DFT results

At the PBEsol+DMFT level, ordered MnAl₁.₅Ga₁.₅ (#21) shows a maximum long-time d-shell magnetic moment in the paramagnetic phase of 1.796 μ_B and a largest instantaneous d-shell magnetic moment of 2.481 μ_B.